First-principles data

| Compound | Symmetry | Theory | Remark | Result |
|---|---|---|---|---|
| Ga2O3 | C2/c | r²SCAN+U | - | conventional cell volume 419.2 Å³; number of atoms in the cell 40 |
| Rn | Fm-3m | rVV10 | doubtful: two programs disagree under rVV10 | conventional cell volume 235.3 Å³; number of atoms in the cell 4; volume per atom 58.82 Å³ |
| NbO | No. 187 | r2SCAN | - | conventional cell volume 22.30 Å³; number of atoms in the cell 2; volume per atom 11.15 Å³ |
| Al2As3Ga2Sb | No. 6 | r2SCAN | - | conventional cell volume 194.3 Å³; number of formula units Z 1 |
| monoclinic Ga2S3 | No. 9 | PET-OMAD-S (machine-learned potential) | - | conventional cell volume 426.6 Å³; number of atoms in the cell 20; volume per atom 21.33 Å³ |
| GeGa4STe6 | P-3m1 | r²SCAN+rVV10 | - | conventional cell volume (Z = 1) 313.6 Å³ |
| CaLa7N16O8Ta8 | No. 1 | HSE06 | - | conventional cell volume (Z = 1) 524.4 Å³; volume per atom 13.11 Å³ |
| GaIn4P4Sb | No. 44 | SOGGA | - | conventional cell volume 512.3 Å³; number of formula units Z 2; volume per atom 25.61 Å³ |
| GdMgPt | No. 189 | r2SCAN | - | conventional cell volume (9 atoms) 194.3 Å³; volume per atom 21.59 Å³ |
| NiSi4Ti | No. 22 | HSEsol+SOC | - | conventional cell volume (24 atoms) 308.1 Å³ |
| TaAs | I41md | MACE-MPA-0 (machine-learned potential) | - | conventional cell volume (8 atoms) 139.6 Å³; volume per atom 17.45 Å³ |
| ordered Zr0.75Ti0.25N | No. 221 | r2SCAN | - | conventional cell volume (8 atoms) 92.37 Å³; volume per atom 11.55 Å³ |
| Sc6Te5 | No. 12 | PBEsol | - | conventional cell volume 544.6 Å³; number of formula units Z 2; volume per atom 24.76 Å³ |
| ordered In0.5Al0.5P0.5As0.5 | No. 25 | SevenNet-l3i5 (machine-learned potential) | - | conventional cell volume (4 atoms) 99.72 Å³; volume per atom 24.93 Å³ |
| B4InSb5 | No. 44 | SevenNet-0 (machine-learned potential) | - | conventional cell volume (20 atoms) 417.1 Å³ |
| AlGa2InSb4 | No. 160 | LDA | - | conventional cell volume (hexagonal axes) 706.1 Å³; number of formula units Z 3 |